Computed values

With r2SCAN+U, we obtain for Cl6LiMnNa (space group P312) an in-plane (ab) hole effective mass of 15 m_e and a hole effective mass along [001] of 4.2 m_e.
Calculations on ScSe3Y (space group Imm2) with r2SCAN+rVV10 yield an a-axis hole effective mass of 0.25 m_e, a m_h* along b of 0.65 m_e and a hole effective mass along [001] of 0.83 m_e.